hybrid DFT (HSE06) predicts that NbTiSi [I4/mmm] (on the lattice of HfTiSi) (remark: without LO-TO splitting) has an ω$_{max}$(Γ) of 363 cm-1.